Calculated properties

Q: What does r²SCAN give for Ti3VGe2C2 [P3m1]?
A: The volume is 12.9 Å³ per atom.